Simulation summary

| Formula | Symmetry | Method | Result |
|---|---|---|---|
| gallium mononitride | - | PW91 | cell volume V (Z = 2) 48.43 Å³; volume per atom 12.11 Å³ |
| Mg2Hg2ZnSe5 | R3m | r2SCAN | unit cell volume (hexagonal axes) 804.4 Å³; number of atoms in the cell 30; volume per atom 26.81 Å³ |
| GaAl3P3As | Pmm2 | GFN1-xTB (tight binding) | cell volume (8 atoms) 173.4 Å³ |
| manganese monogermanide | Pm-3m | LDA | conventional cell volume 23.57 Å³; number of atoms in the cell 2; volume per atom 11.78 Å³ |